{"compound": "1T-S2Zr", "measured": "band gap = 1.68 eV (C6, indirect)", "method": "revTPSS", "remark": "it relaxed far from the starting structure", "calculated energy gap [eV]": 1.17}